Task: estimate the DFT (r2SCAN) result for RePt₆Zn in P4/mmm.
Answer: conventional cell volume (Z = 1) 119.7 Å³

Q: What does r²SCANh give for CuAu-ordered silver indium diselenide?
A: The conventional cell volume (Z = 1) is 111.6 Å³ and the volume per atom is 27.91 Å³.

Q: What does PET-OMat-S (machine-learned potential) give for Sc2Co3Al in R-3m?
A: The conventional cell volume (hexagonal axes, Z = 3) is 256.9 Å³.

Q: What does PET-OMat-S (machine-learned potential) give for LaZn2Al2 in I4/mmm?
A: The conventional cell volume (10 atoms) is 201.0 Å³.

Q: What does r²SCAN+rVV10 give for Mn₃Re₂O₁₀ in R3̄m?
A: The conventional cell volume (hexagonal axes, 45 atoms) is 721.4 Å³ and the volume per atom is 16.03 Å³.

Q: What does MACE-MPA-0 (machine-learned potential) give for cubic zirconium oxysulfide?
A: The conventional cell volume (12 atoms) is 187.8 Å³.

Q: What does DFT-LDA give for HfZrMoGa in P4mm?
A: The conventional cell volume is 70.07 Å³ and the number of formula units Z is 1.

Task: estimate the r²SCAN+U result for ZnMoF5 in P21/c.
Answer: conventional cell volume 381.9 Å³ and number of atoms in the cell 28

Q: What does SCAN give for Si3CSn2 in P3m1?
A: The conventional cell volume is 125.5 Å³ and the number of atoms in the cell is 6.

Task: estimate the hybrid DFT (HSE06) result for Fe₁₀CoPd in C2/m.
Answer: conventional cell volume 302.8 Å³, number of atoms in the cell 24 and volume per atom 12.62 Å³

Task: estimate the MACE-MPA-0 (machine-learned potential) result for CuVOTe in P4/nmm.
Answer: conventional cell volume 135.8 Å³ and number of formula units Z 2

Task: estimate the DFT (r2SCAN) result for NdNiGe in Pnma.
Answer: conventional cell volume 228.5 Å³ and number of formula units Z 4

Task: estimate the DFT-LDA result for Al₂Ni₃As in R3̄m.
Answer: conventional cell volume (hexagonal axes, 18 atoms) 218.3 Å³

Task: estimate the DFT (r2SCAN) result for NbIrP in P6̄2m.
Answer: conventional cell volume (9 atoms) 130.6 Å³

Q: What does rVV10 give for Ga₇AlSe₈ in P3m1?
A: The conventional cell volume is 410.9 Å³ and the number of formula units Z is 1.

Task: estimate the DFT (PBEsol) result for Y₃AlInN₅ in Imm2.
Answer: conventional cell volume (Z = 2) 259.6 Å³

Q: What does DFT (PBEsol) give for La₃SeO₃ in R3̄?
A: The conventional cell volume (hexagonal axes) is 891.8 Å³, the number of formula units Z is 6 and the volume per atom is 21.23 Å³.

Q: What does DFT (r2SCAN) give for BaCaCd2Ag2 in P-3m1?
A: The conventional cell volume is 168.4 Å³ and the number of formula units Z is 1.

Task: estimate the PBE+D3(BJ) result for LaCI in C2/m.
Answer: conventional cell volume 333.5 Å³ and number of formula units Z 4

Q: What does DFT (r2SCAN) give for TaVMo in Imma?
A: The conventional cell volume (Z = 4) is 191.0 Å³ and the volume per atom is 15.92 Å³.

Q: What does DFT (r2SCAN) give for Ba₂AuAs in R3̄m?
A: The conventional cell volume (hexagonal axes, Z = 3) is 455.1 Å³.

Q: What does DFT (PBEsol) give for HfTiN₂Se in C2/m?
A: The conventional cell volume is 273.7 Å³ and the number of formula units Z is 4.

Q: What does DFT (PBEsol) give for Zr₅RuCo₄ in P4/mmm?
A: The conventional cell volume (10 atoms) is 157.2 Å³.

Task: estimate the r²SCAN+rVV10 result for RhNiCuAl₃ in P4mm.
Answer: conventional cell volume (Z = 1) 75.30 Å³

Q: What does DFT-LDA give for CdZn₃O₄ in P4̄3m?
A: The conventional cell volume is 99.06 Å³, the number of formula units Z is 1 and the volume per atom is 12.38 Å³.

Task: estimate the PBE+D3(BJ) result for Hf₃S₄Se₂ in Cm.
Answer: conventional cell volume (18 atoms) 404.3 Å³

Q: What does r²SCANh give for RhAs3 in Im-3?
A: The conventional cell volume is 607.0 Å³ and the number of atoms in the cell is 32.

Task: estimate the PBE+D3 result for C (carbon) in P4₃2₁2.
Answer: conventional cell volume (12 atoms) 67.26 Å³ and volume per atom 5.605 Å³

Task: estimate the DFT (r2SCAN) result for SrCaNi₂ in Amm2.
Answer: conventional cell volume 191.4 Å³ and number of formula units Z 2

Task: estimate the DFT (PBEsol) result for Sc₃AlO₆ in Cm.
Answer: conventional cell volume (20 atoms) 223.9 Å³ and volume per atom 11.19 Å³

Q: What does DFT (PBEsol) give for Mg₂InN in R3̄m?
A: The conventional cell volume (hexagonal axes) is 201.6 Å³, the number of formula units Z is 3 and the volume per atom is 16.80 Å³.

Q: What does r²SCAN+rVV10 give for Cs₅AgO₂Te in P4/mmm?
A: The conventional cell volume is 342.4 Å³ and the number of formula units Z is 1.